Within PET-OMat-S (machine-learned potential), tetragonal UAsTe in P4/nmm is found to have a volume of the unit cell (Z = 2) of 151.4 Å³.
Within DFT (PBEsol), orthorhombic barium strontium lead oxide (Ba3SrPb2O8) in Amm2 is found to have a unit-cell volume (28 atoms) of 480.1 Å³.
Within r²SCAN+D4, Heusler Co2TiSn in Fm-3m is found to have a unit cell volume (Z = 4) of 220.3 Å³ and a volume per atom of 13.77 Å³.
fluorite-type LaH2 in Fm-3m was studied in DFT (PBE), where its unit cell volume (12 atoms) equals 180.8 Å³.
triclinic Ge2C in P-1 was studied in r2SCAN meta-GGA, where its unit cell volume (72 atoms) equals 1395 Å³.
Within r2SCAN meta-GGA, triclinic Ag4In4Te7Se in P1 is found to have a cell volume V of 535.5 Å³ and a number of atoms in the cell of 16.
tetragonal intermetallic LaYAgCu in P4mm was studied in SevenNet-l3i5 (machine-learned potential), where its cell volume V equals 96.90 Å³ and its number of atoms in the cell equals 4.
monoclinic NaOH·H2O in Cc was studied in r2SCAN meta-GGA, where its volume of the conventional unit cell (Z = 4) equals 215.5 Å³.
Within r2SCAN meta-GGA, rhombohedral intermetallic Rh7Pd6 in R-3m is found to have a cell volume V (hexagonal axes, Z = 3) of 590.9 Å³.
Within PET-OMat-S (machine-learned potential), hexagonal hafnium nickel phosphide (HfNiP) in P63/mmc is found to have a conventional cell volume of 87.14 Å³, a number of atoms in the cell of 6 and a volume per atom of 14.52 Å³.
Within SCAN+rVV10, triclinic PdTe2Br6 in P-1 is found to have a cell volume V of 294.9 Å³, a number of atoms in the cell of 9 and a volume per atom of 32.76 Å³.
kesterite CuAgZnSnS4 was studied in vdW-DF-cx, where its volume of the conventional unit cell (16 atoms) equals 344.8 Å³ and its volume per atom equals 21.55 Å³.
trigonal cesium cerium chloride (Cs2CeCl6) in P-3m1 was studied in r2SCAN meta-GGA, where its unit cell volume (Z = 1) equals 297.2 Å³ and its volume per atom equals 33.02 Å³.
Within HSE06 hybrid DFT, monoclinic strontium calcium zirconium nitride (SrCa3Zr4N8) in C2/m is found to have a unit cell volume of 428.5 Å³ and a number of formula units Z of 2.
Within PET-MAD-S 1.6 (machine-learned potential), rhombohedral rubidium niobium oxide (RbNbO3) in R3m is found to have a unit cell volume (hexagonal axes, Z = 3) of 206.7 Å³.
CsCuF6 in R-3 was studied in PET-MAD-S 1.6 (machine-learned potential), where its volume of the conventional unit cell (hexagonal axes, Z = 3) equals 401.1 Å³.